Calculated properties

KAgCeF$_{6}$ [P$\bar{3}$, trigonal] / DFT-r2SCAN / hole effective mass in the ab plane: 49 m₀
cubic HfW$_{2}$(110)/trigonal Te(10$\bar{1}$0) / r²SCAN+rVV10 / minimum distance across the interface d$_{min}$: 2.65 angstrom / interface dipole (ID): -0.44 eV